When conduction electrons in La₄N₂Se₂S (C2/m, No. 12) is calculated with HSE06 with spin–orbit coupling, the Seebeck coefficient (1e+18 cm⁻³ doping, 600 K) is -630 uV/K, the Seebeck coefficient (1e+19 cm⁻³ doping, 600 K) is -432 uV/K, the Seebeck coefficient (1e+20 cm⁻³ doping, 600 K) is -235 uV/K and the Seebeck coefficient (1e+21 cm⁻³ doping, 600 K) is -64 uV/K. We ran r2SCAN with spin–orbit coupling on conduction electrons in α-calcium zinc phosphate and found that its Seebeck coefficient (1e+18 cm⁻³ doping, 600 K) is -501 uV/K, its Seebeck coefficient (1e+19 cm⁻³ doping, 600 K) is -305 uV/K and its Seebeck coefficient (1e+20 cm⁻³ doping, 600 K) is -130 uV/K. We ran r2SCAN with spin–orbit coupling on hole transport in CdC₅ONH₅Cl₂ (C2/c, No. 15) and found that its Seebeck coefficient (1e+18 cm⁻³ doping, 600 K) is 743 uV/K, its Seebeck coefficient (1e+19 cm⁻³ doping, 600 K) is 545 uV/K, its Seebeck coefficient (1e+20 cm⁻³ doping, 600 K) is 346 uV/K and its Seebeck coefficient (1e+21 cm⁻³ doping, 600 K) is 140 uV/K. When hole transport in Sc₂O₂Se (P6₃/mmc, No. 194) is calculated with r2SCAN with spin–orbit coupling, the Seebeck coefficient (1e+18 cm⁻³ doping, 600 K) is 563 uV/K, the Seebeck coefficient (1e+19 cm⁻³ doping, 600 K) is 366 uV/K, the Seebeck coefficient (1e+20 cm⁻³ doping, 600 K) is 185 uV/K and the Seebeck coefficient (1e+21 cm⁻³ doping, 600 K) is 75 uV/K. We ran HSE06 with spin–orbit coupling on hole transport in dimagnesium silicide (Fm3̄m, No. 225) and found that its Seebeck coefficient (1e+18 cm⁻³ doping, 600 K) is 480 uV/K, its Seebeck coefficient (1e+19 cm⁻³ doping, 600 K) is 444 uV/K, its Seebeck coefficient (1e+20 cm⁻³ doping, 600 K) is 252 uV/K and its Seebeck coefficient (1e+21 cm⁻³ doping, 600 K) is 88 uV/K. When holes in Cu6SnWS8 (F-43m) is calculated with HSE06 with spin–orbit coupling, the Seebeck coefficient (1e+18 cm⁻³ doping, 600 K) is 711 uV/K, the Seebeck coefficient (1e+19 cm⁻³ doping, 600 K) is 513 uV/K, the Seebeck coefficient (1e+20 cm⁻³ doping, 600 K) is 316 uV/K and the Seebeck coefficient (1e+21 cm⁻³ doping, 600 K) is 137 uV/K. We ran r2SCAN with spin–orbit coupling on hole transport in X2-yttrium oxyorthosilicate and found that its Seebeck coefficient (1e+18 cm⁻³ doping, 600 K) is 756 uV/K, its Seebeck coefficient (1e+19 cm⁻³ doping, 600 K) is 558 uV/K, its Seebeck coefficient (1e+20 cm⁻³ doping, 600 K) is 359 uV/K and its Seebeck coefficient (1e+21 cm⁻³ doping, 600 K) is 156 uV/K. When hole transport in lithium titanium oxyphosphate (Pnma, No. 62) is calculated with HSE06 with spin–orbit coupling, the Seebeck coefficient (1e+18 cm⁻³ doping, 600 K) is 759 uV/K, the Seebeck coefficient (1e+19 cm⁻³ doping, 600 K) is 560 uV/K, the Seebeck coefficient (1e+20 cm⁻³ doping, 600 K) is 362 uV/K and the Seebeck coefficient (1e+21 cm⁻³ doping, 600 K) is 168 uV/K. We ran r2SCAN with spin–orbit coupling on hole transport in Cs(NH₃)NH₂ (Pnma, No. 62) (remark: The holes are so heavy that they may hop rather than move in bands, which the calculation assumes) and found that its Seebeck coefficient (1e+18 cm⁻³ doping, 600 K) is 807 uV/K, its Seebeck coefficient (1e+19 cm⁻³ doping, 600 K) is 608 uV/K, its Seebeck coefficient (1e+20 cm⁻³ doping, 600 K) is 409 uV/K and its Seebeck coefficient (1e+21 cm⁻³ doping, 600 K) is 205 uV/K. We ran r2SCAN with spin–orbit coupling on conduction electrons in Hf₂TiNi₂Pd₂As₄ (Pm, No. 6) (remark: The undoped crystal's own electrons and holes change the coefficient by 10 μV/K or more up to 10²⁰ per cm³ at 300 K, up to 10²¹ at 600 K and up to 10²¹ at 900 K, and the second set's often at heavier doping and lower temperature too. Those values hang on the overlap, and on giving electrons and holes the same relaxation time. r2SCAN can close a real gap. HSE06 gives these bands no gap) and found that its Seebeck coefficient (1e+18 cm⁻³ doping, 600 K) is 0 uV/K, its Seebeck coefficient (1e+19 cm⁻³ doping, 600 K) is -1 uV/K, its Seebeck coefficient (1e+20 cm⁻³ doping, 600 K) is -12 uV/K and its Seebeck coefficient (1e+21 cm⁻³ doping, 600 K) is -69 uV/K. We ran HSE06 with spin–orbit coupling on conduction electrons in SrGeWO₆ (P312, No. 149) and found that its Seebeck coefficient (1e+18 cm⁻³ doping, 600 K) is -604 uV/K, its Seebeck coefficient (1e+19 cm⁻³ doping, 600 K) is -406 uV/K, its Seebeck coefficient (1e+20 cm⁻³ doping, 600 K) is -217 uV/K and its Seebeck coefficient (1e+21 cm⁻³ doping, 600 K) is -65 uV/K. We ran HSE06 with spin–orbit coupling on hole transport in Bi₂O₂(SO₄) (C2/c, No. 15) and found that its Seebeck coefficient (1e+18 cm⁻³ doping, 600 K) is 693 uV/K, its Seebeck coefficient (1e+19 cm⁻³ doping, 600 K) is 494 uV/K, its Seebeck coefficient (1e+20 cm⁻³ doping, 600 K) is 298 uV/K and its Seebeck coefficient (1e+21 cm⁻³ doping, 600 K) is 115 uV/K. We ran HSE06 with spin–orbit coupling on hole transport in AgCuZrTe₃ (C2/m, No. 12) and found that its Seebeck coefficient (1e+18 cm⁻³ doping, 600 K) is 423 uV/K, its Seebeck coefficient (1e+19 cm⁻³ doping, 600 K) is 312 uV/K, its Seebeck coefficient (1e+20 cm⁻³ doping, 600 K) is 149 uV/K and its Seebeck coefficient (1e+21 cm⁻³ doping, 600 K) is 56 uV/K. When hole transport in YBiV₂O₈ (I4̄m2, No. 119) is calculated with HSE06 with spin–orbit coupling, the Seebeck coefficient (1e+18 cm⁻³ doping, 600 K) is 677 uV/K, the Seebeck coefficient (1e+19 cm⁻³ doping, 600 K) is 479 uV/K, the Seebeck coefficient (1e+20 cm⁻³ doping, 600 K) is 285 uV/K and the Seebeck coefficient (1e+21 cm⁻³ doping, 600 K) is 113 uV/K. When hole transport in α-trimagnesium dibismuthide (P3̄m1, No. 164) is calculated with HSE06 with spin–orbit coupling, the Seebeck coefficient (1e+18 cm⁻³ doping, 600 K) is -60 uV/K, the Seebeck coefficient (1e+19 cm⁻³ doping, 600 K) is -59 uV/K, the Seebeck coefficient (1e+20 cm⁻³ doping, 600 K) is -47 uV/K and the Seebeck coefficient (1e+21 cm⁻³ doping, 600 K) is 43 uV/K. We ran r2SCAN with spin–orbit coupling on electrons in C10H16Li4N2O10 (P-1) (remark: The electrons are so heavy that they may hop rather than move in bands, which the calculation assumes) and found that its Seebeck coefficient (1e+18 cm⁻³ doping, 600 K) is -771 uV/K, its Seebeck coefficient (1e+19 cm⁻³ doping, 600 K) is -572 uV/K, its Seebeck coefficient (1e+20 cm⁻³ doping, 600 K) is -373 uV/K and its Seebeck coefficient (1e+21 cm⁻³ doping, 600 K) is -165 uV/K. We ran r2SCAN with spin–orbit coupling on hole transport in TlAgS (Pnma, No. 62) (remark: The undoped crystal's own electrons and holes change the coefficient by 10 μV/K or more up to 10¹⁸ per cm³ at 600 K and up to 10¹⁹ at 900 K, and the second set's often at heavier doping and lower temperature too. Those values, of which some even have their sign reversed, hang on the gap, and on giving electrons and holes the same relaxation time. r2SCAN usually makes a gap too narrow. HSE06 gives these bands a gap of 0.98 eV) and found that its Seebeck coefficient (1e+18 cm⁻³ doping, 600 K) is 493 uV/K, its Seebeck coefficient (1e+19 cm⁻³ doping, 600 K) is 406 uV/K, its Seebeck coefficient (1e+20 cm⁻³ doping, 600 K) is 222 uV/K and its Seebeck coefficient (1e+21 cm⁻³ doping, 600 K) is 91 uV/K. We ran HSE06 with spin–orbit coupling on electrons in KC3O4N3 (C2/m) and found that its Seebeck coefficient (1e+18 cm⁻³ doping, 600 K) is -660 uV/K, its Seebeck coefficient (1e+19 cm⁻³ doping, 600 K) is -463 uV/K, its Seebeck coefficient (1e+20 cm⁻³ doping, 600 K) is -268 uV/K and its Seebeck coefficient (1e+21 cm⁻³ doping, 600 K) is -96 uV/K. When conduction electrons in Bi₃InSn₂Se₈ (C2/m, No. 12) is calculated with r2SCAN with spin–orbit coupling (remark: The undoped crystal's own electrons and holes change the coefficient by 10 μV/K or more up to 10¹⁹ per cm³ at 300 K, up to 10¹⁹ at 600 K and up to 10²⁰ at 900 K, and the second set's often at heavier doping and lower temperature too. Those values hang on the gap, and on giving electrons and holes the same relaxation time. r2SCAN usually makes a gap too narrow. HSE06 gives these bands a gap of 0.08 eV), the Seebeck coefficient (1e+19 cm⁻³ doping, 600 K) is -71 uV/K and the Seebeck coefficient (1e+20 cm⁻³ doping, 600 K) is -58 uV/K. When conduction electrons in beta-potassium bismuth disulfide is calculated with HSE06 with spin–orbit coupling, the Seebeck coefficient (1e+18 cm⁻³ doping, 600 K) is -492 uV/K, the Seebeck coefficient (1e+19 cm⁻³ doping, 600 K) is -297 uV/K and the Seebeck coefficient (1e+20 cm⁻³ doping, 600 K) is -129 uV/K. We ran r2SCAN with spin–orbit coupling on conduction electrons in cubic potassium calcium trichloride and found that its Seebeck coefficient (1e+18 cm⁻³ doping, 600 K) is -485 uV/K, its Seebeck coefficient (1e+19 cm⁻³ doping, 600 K) is -290 uV/K and its Seebeck coefficient (1e+20 cm⁻³ doping, 600 K) is -119 uV/K. We ran r2SCAN with spin–orbit coupling on conduction electrons in Ba₂Cu₂ThS₅ (C2/m, No. 12) (remark: The undoped crystal's own electrons and holes change the coefficient by 10 μV/K or more up to 10¹⁸ per cm³ at 900 K, and the second set's often at heavier doping and lower temperature too. Those values hang on the gap, and on giving electrons and holes the same relaxation time. r2SCAN usually makes a gap too narrow) and found that its Seebeck coefficient (1e+18 cm⁻³ doping, 600 K) is -533 uV/K, its Seebeck coefficient (1e+19 cm⁻³ doping, 600 K) is -336 uV/K and its Seebeck coefficient (1e+20 cm⁻³ doping, 600 K) is -156 uV/K. We ran r2SCAN with spin–orbit coupling on conduction electrons in ScInO₃ (R3̄, No. 148) and found that its Seebeck coefficient (1e+18 cm⁻³ doping, 600 K) is -487 uV/K, its Seebeck coefficient (1e+19 cm⁻³ doping, 600 K) is -291 uV/K and its Seebeck coefficient (1e+20 cm⁻³ doping, 600 K) is -120 uV/K. We ran r2SCAN+U with spin–orbit coupling on holes in YCo3O6 (C2/m) and found that its Seebeck coefficient (1e+18 cm⁻³ doping, 600 K) is 815 uV/K, its Seebeck coefficient (1e+19 cm⁻³ doping, 600 K) is 617 uV/K, its Seebeck coefficient (1e+20 cm⁻³ doping, 600 K) is 418 uV/K and its Seebeck coefficient (1e+21 cm⁻³ doping, 600 K) is 220 uV/K. When conduction electrons in SrLa₄Al₄TiO₁₅ (Cmmm, No. 65) is calculated with r2SCAN with spin–orbit coupling, the Seebeck coefficient (1e+18 cm⁻³ doping, 600 K) is -742 uV/K, the Seebeck coefficient (1e+19 cm⁻³ doping, 600 K) is -544 uV/K, the Seebeck coefficient (1e+20 cm⁻³ doping, 600 K) is -346 uV/K and the Seebeck coefficient (1e+21 cm⁻³ doping, 600 K) is -149 uV/K. We ran r2SCAN with spin–orbit coupling on electrons in PrOBr (P4/nmm) and found that its Seebeck coefficient (1e+18 cm⁻³ doping, 600 K) is -759 uV/K, its Seebeck coefficient (1e+19 cm⁻³ doping, 600 K) is -561 uV/K, its Seebeck coefficient (1e+20 cm⁻³ doping, 600 K) is -364 uV/K and its Seebeck coefficient (1e+21 cm⁻³ doping, 600 K) is -179 uV/K. We ran HSE06 with spin–orbit coupling on conduction electrons in Cu₂HgGeTe₂Se₂ (C2, No. 5) and found that its Seebeck coefficient (1e+18 cm⁻³ doping, 600 K) is -310 uV/K, its Seebeck coefficient (1e+19 cm⁻³ doping, 600 K) is -194 uV/K and its Seebeck coefficient (1e+20 cm⁻³ doping, 600 K) is -94 uV/K. When conduction electrons in K₃(B₁₂H₁₂)Br (R3̄m, No. 166) is calculated with r2SCAN with spin–orbit coupling, the Seebeck coefficient (1e+18 cm⁻³ doping, 600 K) is -479 uV/K, the Seebeck coefficient (1e+19 cm⁻³ doping, 600 K) is -284 uV/K and the Seebeck coefficient (1e+20 cm⁻³ doping, 600 K) is -114 uV/K. We ran r2SCAN with spin–orbit coupling on hole transport in uranium dinitride (Fm3̄m, No. 225) (remark: The undoped crystal's own electrons and holes change the coefficient by 10 μV/K or more up to 10¹⁸ per cm³ at 600 K and up to 10²⁰ at 900 K, and the second set's often at heavier doping and lower temperature too. Those values hang on the gap, and on giving electrons and holes the same relaxation time. r2SCAN usually makes a gap too narrow. HSE06 gives these bands a gap of 1.35 eV) and found that its Seebeck coefficient (1e+18 cm⁻³ doping, 600 K) is 490 uV/K, its Seebeck coefficient (1e+19 cm⁻³ doping, 600 K) is 604 uV/K, its Seebeck coefficient (1e+20 cm⁻³ doping, 600 K) is 413 uV/K and its Seebeck coefficient (1e+21 cm⁻³ doping, 600 K) is 222 uV/K. When hole transport in Cd₅TeS₄ (I4̄m2, No. 119) is calculated with HSE06 with spin–orbit coupling, the Seebeck coefficient (1e+18 cm⁻³ doping, 600 K) is 648 uV/K, the Seebeck coefficient (1e+19 cm⁻³ doping, 600 K) is 452 uV/K, the Seebeck coefficient (1e+20 cm⁻³ doping, 600 K) is 271 uV/K and the Seebeck coefficient (1e+21 cm⁻³ doping, 600 K) is 92 uV/K. When holes in AgAsF6 (R-3) is calculated with r2SCAN with spin–orbit coupling (remark: The holes are so heavy that they may hop rather than move in bands, which the calculation assumes), the Seebeck coefficient (1e+18 cm⁻³ doping, 600 K) is 901 uV/K, the Seebeck coefficient (1e+19 cm⁻³ doping, 600 K) is 703 uV/K, the Seebeck coefficient (1e+20 cm⁻³ doping, 600 K) is 504 uV/K and the Seebeck coefficient (1e+21 cm⁻³ doping, 600 K) is 304 uV/K. We ran HSE06 with spin–orbit coupling on conduction electrons in BiGa₂O₂(AsO₄) (C2/c, No. 15) and found that its Seebeck coefficient (1e+18 cm⁻³ doping, 600 K) is -522 uV/K, its Seebeck coefficient (1e+19 cm⁻³ doping, 600 K) is -326 uV/K, its Seebeck coefficient (1e+20 cm⁻³ doping, 600 K) is -146 uV/K and its Seebeck coefficient (1e+21 cm⁻³ doping, 600 K) is -35 uV/K.